Simulation summary

## C2Y3 (#166)
DFT (PBEsol) results
volume of the unit cell (hexagonal axes, Z = 3): 309.1 Å³

## Sn2PtS6 (C2/m)
r2SCAN+D3(BJ) results
volume of the unit cell (18 atoms): 389.6 Å³

## CuF8Na6 (#139)
DFT (r2SCAN) results
volume of the unit cell: 383.4 Å³
number of atoms in the cell: 30
volume per atom: 12.78 Å³

## B2MoNi (#62)
SevenNet-l3i5 (machine-learned potential) results
remark: doubtful: it relaxed to a cell whose proportions differ from the given one's by over 8%
volume of the unit cell (16 atoms): 150.2 Å³

## C4H5N3O5 (P-1)
r2SCAN+D3(BJ) results
volume of the unit cell: 318.2 Å³
number of atoms in the cell: 34
volume per atom: 9.357 Å³

## yttrium iodide (YI3) (#148)
r2SCAN+D4 results
volume of the unit cell (hexagonal axes, Z = 6): 1044 Å³

## TiTaO3N (P21/c)
hybrid DFT (HSE06) results
volume of the unit cell (24 atoms): 245.5 Å³

## BaBiCs3O6Sr (#5)
DFT (r2SCAN) results
volume of the unit cell (24 atoms): 497.5 Å³
volume per atom: 20.73 Å³

## CuIrMo (#10)
DFT (r2SCAN) results
volume of the unit cell: 167.6 Å³
number of atoms in the cell: 12

## Al4Mg (#139)
DFT (PBE) results
volume of the unit cell (Z = 2): 176.0 Å³

## ordered ZnSe0.25S0.75 (#215)
DFT (PBEsol) results
volume of the unit cell: 160.0 Å³
number of atoms in the cell: 8

## CoFe2H6Y (#38)
MACE-MPA-0 (machine-learned potential) results
remark: doubtful: it relaxed to a cell whose proportions differ from the given one's by over 8%
volume of the unit cell (20 atoms): 160.4 Å³
volume per atom: 8.020 Å³

## ReAlSi (C2/m)
r2SCAN+rVV10 results
volume of the unit cell (12 atoms): 160.9 Å³

## BaMgBi2 (I4/mmm)
r2SCAN+rVV10 results
volume of the unit cell: 543.4 Å³
number of atoms in the cell: 16
volume per atom: 33.96 Å³

## GaInO2 (#194)
PBE+D3(BJ) results
volume of the unit cell: 104.4 Å³
number of formula units Z: 2
volume per atom: 13.05 Å³

## AsCsMg4P2 (#123)
DFT (PBEsol) results
volume of the unit cell (8 atoms): 202.6 Å³
volume per atom: 25.33 Å³

## BiCaIn2P (#186)
PBE+D4 results
volume of the unit cell (Z = 2): 294.6 Å³

## HgMgS2 (#160)
PET-MAD-S 1.6 (machine-learned potential) results
volume of the unit cell (hexagonal axes): 292.7 Å³
number of formula units Z: 3

## fcc iron (#225)
EAM (force field) results
volume of the unit cell: 47.77 Å³
number of atoms in the cell: 4

## KO3Br (R3m)
DFT (PBE) results
volume of the unit cell (hexagonal axes, Z = 3): 284.1 Å³

## InO3Sc (#161)
PW91 results
volume of the unit cell (hexagonal axes): 374.3 Å³
number of formula units Z: 6

## Cu2La5O10 (#139)
DFT (PBE) results
volume of the unit cell: 506.3 Å³
number of formula units Z: 2

## In3Ir2Mg3Pd (#189)
DFT (PBEsol) results
volume of the unit cell: 156.9 Å³
number of formula units Z: 1

## C17H17N3O2S (#4)
r2SCAN+rVV10 results
volume of the unit cell: 812.8 Å³
number of formula units Z: 2

## FeGaIrSc (#216)
DFT (PBEsol) results
volume of the unit cell (Z = 4): 224.2 Å³

## LiNaSe6Ta2 (#38)
DFT (r2SCAN) results
volume of the unit cell: 688.8 Å³
number of atoms in the cell: 20

## AsCa3Cl3 (#221)
DFT (PBEsol) results
volume of the unit cell: 183.9 Å³
number of atoms in the cell: 7
volume per atom: 26.27 Å³

## CrO6RuTl (#162)
DFT (r2SCAN) results
volume of the unit cell: 210.7 Å³
number of atoms in the cell: 18

## Sn4Th5 (#193)
DFT (r2SCAN) results
volume of the unit cell: 538.6 Å³
number of formula units Z: 2

## Au5Ni (#123)
hybrid DFT (HSE06) results
volume of the unit cell: 98.04 Å³
number of formula units Z: 1
volume per atom: 16.34 Å³

## Hf4Hg3Pt4Zn (#2)
MACE-MPA-0 (machine-learned potential) results
remark: doubtful: it relaxed to a cell whose proportions differ from the given one's by over 8%
volume of the unit cell (12 atoms): 226.9 Å³

## CrF4Mn (#65)
MACE-MPA-0 (machine-learned potential) results
volume of the unit cell (Z = 2): 161.6 Å³